DFT results

With DFT-r2SCAN, we obtain for LaMn2Pt3 (P6/mmm) a formation energy of -0.8 eV per atom.

With DFT-r2SCAN, we obtain for SnPtLi (No. 216) a formation energy of -0.6 eV per atom.

Calculations on KLaSiSe4 (P21) with r2SCAN+rVV10 yield a formation energy of -1.5 eV per atom.

With DFT-r2SCAN, we obtain for Cs3AgCoO4 (P1) a formation energy of -1.2 eV per atom.